First-principles data

Compound & Space group & Theory & Remark & Result \\
\hline
Co3 Hf2 Ni4 & C2/m & r²SCAN & - & cell volume V 226.3 Å³; number of atoms in the cell 18; volume per atom 12.57 Å³ \\
Cd2 O1 Se1 & Cm & r²SCAN & - & cell volume V 335.0 Å³; number of atoms in the cell 16 \\
Be2 Cu1 Ni1 & Fm-3m & r²SCAN & - & cell volume V (Z = 4) 145.9 Å³ \\
K1 Na1 O6 Sb2 & R3 & MACE-MPA-0 (machine-learned potential) & - & cell volume V (hexagonal axes) 451.3 Å³; number of formula units Z 3 \\
L12 VIr3 & - & r²SCAN & - & cell volume V 55.28 Å³; number of formula units Z 1 \\
C2 Si1 W1 & P3m1 & WC & - & cell volume V (Z = 1) 46.25 Å³ \\
Mo1 Re1 S2 Se2 & P3m1 & r²SCAN+D3(BJ) & - & cell volume V (6 atoms) 113.7 Å³ \\
Bi3 Ge1 Sc1 Se7 & P3m1 & rev-vdW-DF2 & - & cell volume V (12 atoms) 323.3 Å³ \\
Ir1 Ru1 Si4 & R-3m & optB86b-vdW & doubtful: it relaxed to a cell whose proportions differ from the given one's by over 8% & cell volume V (hexagonal axes, Z = 3) 273.9 Å³ \\
Cd6 S5 Te1 & P1 & PET-MAD-S 1.6 (machine-learned potential) & - & cell volume V 321.5 Å³; number of formula units Z 1 \\
rocksalt americium monophosphide & - & GGA-PBEsol & - & cell volume V 178.6 Å³; number of atoms in the cell 8 \\
B4 Li2 Mg1 & R-3m & r²SCAN & - & cell volume V (hexagonal axes, Z = 3) 231.0 Å³; volume per atom 11.00 Å³ \\
Ag3 Cs1 S2 & P-3m1 & r²SCAN+rVV10 & - & cell volume V 173.8 Å³; number of atoms in the cell 6 \\
Mg4NiMn3O8 & R-3m & r²SCAN+U & - & cell volume V (hexagonal axes) 476.2 Å³; number of formula units Z 3 \\
Be5 Sc1 & P6/mmm & PW91 & - & cell volume V (6 atoms) 62.55 Å³ \\
Ba6Te5 & C2/m & r²SCAN+rVV10 & - & cell volume V (Z = 2) 1015 Å³ \\